{"formula": "Ir3Re", "sg": "P63/mmc, No. 194", "xc": "r2SCAN", "energy above hull (E_hull) [meV atom⁻¹]": 53, "atomisation energy per atom [eV/atom]": 7.37, "DOS at the Fermi level [per eV per atom]": 0.85, "bare electronic specific heat coefficient γ [mJ/(mol K²)]": 8.00, "volumetric mass density [g cm⁻³]": 22.22, "ΔHf (incl. SOC) [eV/atom]": -0.132}
{"formula": "BiO5Sr3", "sg": "Pm, No. 6", "xc": "PET-MAD, harmonic, on a structure that the potential relaxed and DFT didn't", "MLIP ratio of the top to the bottom of the first phonon gap (1 if gapless)": 1.04, "MLIP zero-point energy E_ZPE [meV atom⁻¹]": 47.1, "MLIP vibrational entropy S_vib at 298 K [J/(mol K)]": 243.0}
{"formula": "Ga2P2Sr", "sg": "P63/mmc, No. 194", "xc": "PBEsol", "lowest zone-center optical phonon frequency (negative if imaginary) [1/cm]": 49.66, "orientation-averaged linear thermal expansion coefficient αL(300 K) [ppm/K]": 9.850, "linear thermal expansivity normal to the c-axis at 300 K [ppm/K]": 8.748, "linear thermal expansion coefficient parallel to the c axis at 300 K [ppm/K]": 12.05, "heat-capacity-weighted average of the mode Grüneisen parameters at 300 K": 1.125, "heat capacity Cp at 300 K [J/(mol K)]": 115.70}
{"formula": "CoNb2Rh", "sg": "P4/mmm, No. 123", "xc": "r2SCAN", "energy above hull (E_hull) [meV atom⁻¹]": 53, "atomisation energy per atom [eV/atom]": 5.99, "DOS at the Fermi level [per eV per atom]": 0.81, "bare electronic specific heat coefficient γ [mJ/(mol K²)]": 7.60, "volumetric mass density [g cm⁻³]": 9.59}
{"formula": "CSi9Ti15", "sg": "P63mc, No. 186", "xc": "r2SCAN", "energy above hull (E_hull) [meV atom⁻¹]": 0.0, "atomisation energy per atom [eV/atom]": 5.65, "DOS at the Fermi level [per eV per atom]": 0.58, "bare electronic specific heat coefficient γ [mJ/(mol K²)]": 34.2, "volumetric mass density [g cm⁻³]": 4.43}
{"formula": "Au3Nb10RhTa2", "sg": "Pmmm, No. 47", "xc": "r2SCAN", "energy above hull (E_hull) [meV atom⁻¹]": 17, "atomisation energy per atom [eV/atom]": 6.17, "DOS at the Fermi level [per eV per atom]": 1.33, "bare electronic specific heat coefficient γ [mJ/(mol K²)]": 50.1, "volumetric mass density [g cm⁻³]": 11.73, "ΔHf (incl. SOC) [eV/atom]": -0.201}
{"formula": "Cu3FeZr4", "sg": "Pmmm, No. 47", "xc": "PBEsol+DMFT", "Sommerfeld coefficient γ [mJ/(mol K²)]": 21.912}
{"formula": "Cu9Ni4Sc11", "sg": "Cmmm, No. 65", "xc": "r2SCAN", "energy above hull (E_hull) [meV atom⁻¹]": 37, "atomisation energy per atom [eV/atom]": 4.37, "DOS at the Fermi level [per eV per atom]": 0.67, "bare electronic specific heat coefficient γ [mJ/(mol K²)]": 37.9, "volumetric mass density [g cm⁻³]": 5.54}
{"formula": "VAl2Fe", "sg": "I4/mmm", "xc": "PBEsol+DMFT", "Sommerfeld coefficient γ [mJ/(mol K²)]": 35.992}
{"formula": "La2Th2TiN5", "sg": "Immm", "xc": "r²SCAN, harmonic", "first phonon band gap edge ratio from r2SCAN (upper/lower, 1 when there is no gap)": 1.19, "zero-point energy (r2SCAN) [meV atom⁻¹]": 47.2, "DFT (r2SCAN) vibrational entropy at T = 298 K [J/(mol K)]": 266}
{"formula": "Ag2Al2Bi2Cl8S3", "sg": "P-62c, No. 190", "xc": "r²SCAN+rVV10", "phonon entropy Sph(50 K) [J/(mol K)]": 131, "phonon entropy Sph(100 K) [J/(mol K)]": 282, "phonon entropy Sph(200 K) [J/(mol K)]": 500, "phonon entropy Sph(298 K) [J/(mol K)]": 648, "phonon entropy Sph(600 K) [J/(mol K)]": 928, "phonon entropy Sph(1000 K) [J/(mol K)]": 1142}
{"formula": "NiRuSc6", "sg": "I4/mmm, No. 139", "xc": "r2SCAN", "energy above hull (E_hull) [meV atom⁻¹]": 63, "atomisation energy per atom [eV/atom]": 4.65, "DOS at the Fermi level [per eV per atom]": 0.68, "bare electronic specific heat coefficient γ [mJ/(mol K²)]": 12.72, "volumetric mass density [g cm⁻³]": 4.32}
{"formula": "Cu2GaIr", "sg": "F-43m, No. 216", "xc": "r2SCAN", "energy above hull (E_hull) [meV atom⁻¹]": 64, "atomisation energy per atom [eV/atom]": 4.60, "DOS at the Fermi level [per eV per atom]": 0.35, "bare electronic specific heat coefficient γ [mJ/(mol K²)]": 3.32, "volumetric mass density [g cm⁻³]": 12.55, "ΔHf (incl. SOC) [eV/atom]": -0.156}
{"formula": "PdSc3Zn8", "sg": "R3m, No. 160", "xc": "r2SCAN", "energy above hull (E_hull) [meV atom⁻¹]": 16, "atomisation energy per atom [eV/atom]": 2.75, "DOS at the Fermi level [per eV per atom]": 0.50, "bare electronic specific heat coefficient γ [mJ/(mol K²)]": 14.0, "volumetric mass density [g cm⁻³]": 6.72}
{"formula": "AsB5N4", "sg": "I-4, No. 82", "xc": "PET-OMAD-S (machine-learned potential)", "third-law entropy at 298.15 K [J/(mol K)]": 61.34}
{"formula": "Heusler Au2InSm", "xc": "r2SCAN", "remark": "4f levels left out", "energy above hull (E_hull) [meV atom⁻¹]": 0.0, "DOS at the Fermi level [per eV per atom]": 0.37, "bare electronic specific heat coefficient γ [mJ/(mol K²)]": 3.48, "volumetric mass density [g cm⁻³]": 12.62, "ΔHf (incl. SOC) [eV/atom]": -0.778}